{"compound": "MnCaO2", "space_group": "#59", "method": "r2SCAN+U", "ΔE to next VB (same spin) [eV]": 0.00}
{"compound": "SnAl4Se7", "space_group": "#7", "system": "indium-on-tin substitution, in the growth regime where the defect forms most readily", "method": "r2SCAN+rVV10 with HSE06 band edges", "formation energy in the +1 charge state with the Fermi level at the valence band maximum [eV]": -0.16, "formation energy in the 0 charge state with the Fermi level at the valence band maximum [eV]": 0.83, "formation energy in the -1 charge state with the Fermi level at the valence band maximum [eV]": 1.97}